crystal, space group, system, method, remark, energy of substitution [eV]
Ba3Hg10In, C2/m, "Sn replacing Hg (10-fold site), on 1 of 20 sublattice sites", BEEF-vdW, doubtful: it includes the strain energy of another functional's geometry, -0.13
PdNiF6, R-3, "Co substituting for Ni, 1 in 4", r²SCAN+rVV10, -, -0.26
ZnSiO3 (zinc metasilicate), Ibam, "Ga replacing Si, on 1 of 12 sublattice sites", AM05, doubtful: it includes the strain energy of another functional's geometry, 5.23
Pt4Pd3Al, C2/m, "Cd replacing Al, on 1 of 4 sublattice sites", MS0, doubtful: it includes the strain energy of another functional's geometry, 2.65
Sr3Cu2Zn2Sb4, P-3m1, "Hg replacing Zn, on 1 of 6 sublattice sites", vdW-DF3-opt1, doubtful: it includes the strain energy of another functional's geometry, 0.38
Ba2TiRuO6, P4/mmm, "F replacing O (next to 2 Ru), on 1 of 18 sublattice sites", DFT-r2SCAN, -, -1.10
MgScIrNi, F-43m, "Au replacing Ir, on 1 of 8 sublattice sites", N12, doubtful: it includes the strain energy of another functional's geometry, 0.34
UIrGa5, P4/mmm, "Al substituting for Ga (12-fold site), 1 in 20", DFT-PBEsol, -, 0.09